Computed values

* Cs3K2CeF9 in P-3m1: r²SCAN zz component of the K electric-field-gradient tensor in its principal axis system -0.43 ×10²¹ V/m², electric field gradient asymmetry η at the potassium nucleus 0.00, K quadrupolar coupling constant CQ (absolute value) 0.630 MHz, max. NQR freq. (K) 0.315 MHz, zz component of the Ce electric-field-gradient tensor in its principal axis system -7.79 ×10²¹ V/m², electric field gradient asymmetry η at the cerium nucleus 0.00
* Ta5CrMn4 in P4/mmm: r²SCAN zz component of the Cr electric-field-gradient tensor in its principal axis system 1.52 ×10²¹ V/m², electric field gradient asymmetry η at the chromium nucleus 0.00, Cr quadrupolar coupling constant CQ (absolute value) 5.50 MHz, max. NQR freq. (Cr) 2.75 MHz
* As1 In3 Te3 in Cm: r²SCAN+rVV10 zz component of the As electric-field-gradient tensor in its principal axis system 2.42 ×10²¹ V/m², electric field gradient asymmetry η at the arsenic nucleus 0.36, As quadrupolar coupling constant CQ (absolute value) 18.2 MHz, max. NQR freq. (As) 9.29 MHz
* Na3SbF6 in P21/c: r²SCAN zz component of the Sb electric-field-gradient tensor in its principal axis system 2.40 ×10²¹ V/m², electric field gradient asymmetry η at the antimony nucleus 0.95, Sb quadrupolar coupling constant CQ (absolute value) 31.4 MHz, max. NQR freq. (Sb) 8.38 MHz
* Ag1 Cl6 Na1 Os1 in P-31c: r²SCAN zz component of the Na electric-field-gradient tensor in its principal axis system 0.32 ×10²¹ V/m², Na quadrupolar coupling constant CQ (absolute value) 0.796 MHz, max. NQR freq. (Na) 0.398 MHz
* O7 Si2 Tm2 in C2/m: r²SCAN zz component of the Si electric-field-gradient tensor in its principal axis system 2.10 ×10²¹ V/m², electric field gradient asymmetry η at the silicon nucleus 0.36
* Ba1 In4 Pt2 Rh1 in R-3m: r²SCAN zz component of the Ba electric-field-gradient tensor in its principal axis system 1.43 ×10²¹ V/m², electric field gradient asymmetry η at the barium nucleus 0.00, Ba quadrupolar coupling constant CQ (absolute value) 8.18 MHz, max. NQR freq. (Ba) 4.09 MHz, zz component of the Rh electric-field-gradient tensor in its principal axis system -0.59 ×10²¹ V/m², electric field gradient asymmetry η at the rhodium nucleus 0.00
* Gd2 Mg1 Se4 in Fd-3m: r²SCAN+rVV10 zz component of the Gd electric-field-gradient tensor in its principal axis system 1.98 ×10²¹ V/m², electric field gradient asymmetry η at the gadolinium nucleus 0.01, Gd quadrupolar coupling constant CQ (absolute value) 60.9 MHz, max. NQR freq. (Gd) 30.5 MHz, zz component of the Mg electric-field-gradient tensor in its principal axis system 0.00 ×10²¹ V/m², zz component of the Se electric-field-gradient tensor in its principal axis system 6.98 ×10²¹ V/m²
* Al3 La2 Pd1 in P63/mmc: r²SCAN zz component of the La electric-field-gradient tensor in its principal axis system 16.9 ×10²¹ V/m², electric field gradient asymmetry η at the lanthanum nucleus 0.00, La quadrupolar coupling constant CQ (absolute value) 84.1 MHz, max. NQR freq. (La) 18.0 MHz, zz component of the Pd electric-field-gradient tensor in its principal axis system -0.91 ×10²¹ V/m², electric field gradient asymmetry η at the palladium nucleus 0.00
* P4 Sc1 Y3 in P2/c: r²SCAN zz component of the Sc electric-field-gradient tensor in its principal axis system -0.05 ×10²¹ V/m², electric field gradient asymmetry η at the scandium nucleus 0.02, Sc quadrupolar coupling constant CQ (absolute value) 0.249 MHz, max. NQR freq. (Sc) 0.053 MHz
* C12H16K2N12O16Zn in C2/m: r²SCAN+rVV10 zz component of the K electric-field-gradient tensor in its principal axis system -1.31 ×10²¹ V/m², electric field gradient asymmetry η at the potassium nucleus 0.43, K quadrupolar coupling constant CQ (absolute value) 1.91 MHz, max. NQR freq. (K) 0.986 MHz, zz component of the Zn electric-field-gradient tensor in its principal axis system 2.12 ×10²¹ V/m², electric field gradient asymmetry η at the zinc nucleus 0.02
* Ag1 Cd3 F12 Rb4 in Im-3m: r²SCAN zz component of the Cd electric-field-gradient tensor in its principal axis system 6.95 ×10²¹ V/m², electric field gradient asymmetry η at the cadmium nucleus 0.00
* La8Ge5Se in I-4: r²SCAN zz component of the Se electric-field-gradient tensor in its principal axis system 5.23 ×10²¹ V/m², electric field gradient asymmetry η at the selenium nucleus 0.00
* Ag2 In1 O4 Y1 in P-3m1: r²SCAN zz component of the Ag electric-field-gradient tensor in its principal axis system -20.2 ×10²¹ V/m², electric field gradient asymmetry η at the silver nucleus 0.00, zz component of the Y electric-field-gradient tensor in its principal axis system 8.76 ×10²¹ V/m², electric field gradient asymmetry η at the yttrium nucleus 0.00, zz component of the In electric-field-gradient tensor in its principal axis system 9.79 ×10²¹ V/m², electric field gradient asymmetry η at the indium nucleus 0.00
* Ag1 O10 P2 V2 in P21/c: r²SCAN+U zz component of the Ag electric-field-gradient tensor in its principal axis system -5.42 ×10²¹ V/m², electric field gradient asymmetry η at the silver nucleus 0.61
* In2 Pd5 Pt5 in C2/m: r²SCAN zz component of the In electric-field-gradient tensor in its principal axis system -1.93 ×10²¹ V/m², electric field gradient asymmetry η at the indium nucleus 0.01, In quadrupolar coupling constant CQ (absolute value) 36.0 MHz, max. NQR freq. (In) 6.00 MHz
* Al1 F6 Sr1 Tl1 in Imma: r²SCAN zz component of the Al electric-field-gradient tensor in its principal axis system 2.74 ×10²¹ V/m², electric field gradient asymmetry η at the aluminum nucleus 0.00, Al quadrupolar coupling constant CQ (absolute value) 9.72 MHz, max. NQR freq. (Al) 2.92 MHz
* Au1 B1 Ti1 in Cmcm: r²SCAN zz component of the Ti electric-field-gradient tensor in its principal axis system 1.41 ×10²¹ V/m², electric field gradient asymmetry η at the titanium nucleus 0.57, Ti quadrupolar coupling constant CQ (absolute value) 8.41 MHz, max. NQR freq. (Ti) 1.74 MHz, zz component of the B electric-field-gradient tensor in its principal axis system 0.51 ×10²¹ V/m²
* La1 Pd2 Y1 in Amm2: r²SCAN zz component of the La electric-field-gradient tensor in its principal axis system -4.70 ×10²¹ V/m², electric field gradient asymmetry η at the lanthanum nucleus 0.58, La quadrupolar coupling constant CQ (absolute value) 23.4 MHz, max. NQR freq. (La) 4.84 MHz, zz component of the Y electric-field-gradient tensor in its principal axis system 1.47 ×10²¹ V/m², electric field gradient asymmetry η at the yttrium nucleus 0.22
* Ba2 F2 Fe2 O1 Se2 in I4/mmm: r²SCAN zz component of the Ba electric-field-gradient tensor in its principal axis system -1.78 ×10²¹ V/m², electric field gradient asymmetry η at the barium nucleus 0.04, Ba quadrupolar coupling constant CQ (absolute value) 10.2 MHz, max. NQR freq. (Ba) 5.09 MHz, zz component of the Fe electric-field-gradient tensor in its principal axis system 10.3 ×10²¹ V/m², electric field gradient asymmetry η at the iron nucleus 0.05
* Ca1 Cl8 Ga2 in C2/m: r²SCAN+rVV10 zz component of the Ca electric-field-gradient tensor in its principal axis system 1.44 ×10²¹ V/m², electric field gradient asymmetry η at the calcium nucleus 0.76, Ca quadrupolar coupling constant CQ (absolute value) 1.42 MHz, max. NQR freq. (Ca) 0.286 MHz, zz component of the Ga electric-field-gradient tensor in its principal axis system -4.88 ×10²¹ V/m², electric field gradient asymmetry η at the gallium nucleus 0.14
* Cs1 Np1 S1 Se1 in P-3m1: r²SCAN+rVV10 zz component of the Cs electric-field-gradient tensor in its principal axis system -14.7 ×10²¹ V/m², electric field gradient asymmetry η at the cesium nucleus 0.00, Cs quadrupolar coupling constant CQ (absolute value) 1.22 MHz, max. NQR freq. (Cs) 0.261 MHz, zz component of the Se electric-field-gradient tensor in its principal axis system 2.13 ×10²¹ V/m², electric field gradient asymmetry η at the selenium nucleus 0.00
* Al1 Co1 Fe1 Se4 in P4122: r²SCAN zz component of the Al electric-field-gradient tensor in its principal axis system -0.52 ×10²¹ V/m², electric field gradient asymmetry η at the aluminum nucleus 0.49, Al quadrupolar coupling constant CQ (absolute value) 1.83 MHz, max. NQR freq. (Al) 0.528 MHz
* Rh5 Sc2 Sn1 in Pbam: r²SCAN zz component of the Sc electric-field-gradient tensor in its principal axis system -0.54 ×10²¹ V/m², electric field gradient asymmetry η at the scandium nucleus 0.09, Sc quadrupolar coupling constant CQ (absolute value) 2.88 MHz, max. NQR freq. (Sc) 0.616 MHz, zz component of the Sn electric-field-gradient tensor in its principal axis system -5.07 ×10²¹ V/m², electric field gradient asymmetry η at the tin nucleus 0.72